V4W2Al3 [P-1, no. 2] was studied in DFT-r2SCAN, where its volume of the conventional unit cell (Z = 1) equals 130.1 Å³. MnNi3 [I4/mmm, no. 139] was studied in MEAM (force field), where its volume of the conventional unit cell (16 atoms) equals 180.8 Å³ and its volume per atom equals 11.30 Å³. Within PET-OMAD-S (machine-learned potential), Lu [P63/mmc] is found to have a volume of the conventional unit cell of 54.08 Å³ and a number of atoms in the cell of 2. Ba7V4O17 [R-3m, no. 166] was studied in DFT-r2SCAN, where its volume of the conventional unit cell (hexagonal axes, 84 atoms) equals 1526 Å³. Within DFT-HSE06, MgAlGaHfO6 [R3] is found to have a volume of the conventional unit cell (hexagonal axes) of 302.5 Å³ and a number of formula units Z of 3. Sc2TiO5 [Cmc2_1, no. 36] was studied in DFT-HSE06, where its volume of the conventional unit cell (32 atoms) equals 397.1 Å³. MgLaCu2 [P6_3/mmc, no. 194] was studied in SevenNet-0 (machine-learned potential), where its volume of the conventional unit cell (Z = 2) equals 165.6 Å³. Within DFT-PBEsol, ScAlN2 [R3m, no. 160] is found to have a volume of the conventional unit cell (hexagonal axes) of 295.9 Å³, a number of atoms in the cell of 24 and a volume per atom of 12.33 Å³. Within r2SCAN+rVV10, LiCdAs [R-3m, no. 166] is found to have a volume of the conventional unit cell (hexagonal axes) of 385.1 Å³ and a number of atoms in the cell of 18. PbSi5Ge6 [C222] was studied in PET-OMat-S (machine-learned potential), where its volume of the conventional unit cell (24 atoms) equals 562.6 Å³. Within DFT-r2SCAN, Y2MgAs2Te [P4/nmm, no. 129] is found to have a volume of the conventional unit cell of 302.9 Å³, a number of atoms in the cell of 12 and a volume per atom of 25.24 Å³. Within MACE-MPA-0 (machine-learned potential), BaAl2SnO6 [P4/mmm, no. 123] is found to have a volume of the conventional unit cell (Z = 1) of 113.4 Å³. LaCu2InO4 [P-3m1] was studied in HISS+SOC, where its volume of the conventional unit cell equals 126.6 Å³ and its number of formula units Z equals 1. In3AlSb4 [P-43m, no. 215] was studied in r2SCAN+rVV10, where its volume of the conventional unit cell (8 atoms) equals 265.5 Å³. inverse perovskite Ce3InN was studied in MACE-MPA-0 (machine-learned potential), where its volume of the conventional unit cell equals 119.2 Å³ and its number of formula units Z equals 1. Bi2AsN [P4/mmm, no. 123] was studied in DFT-r2SCAN, where its volume of the conventional unit cell equals 88.65 Å³ and its number of formula units Z equals 1.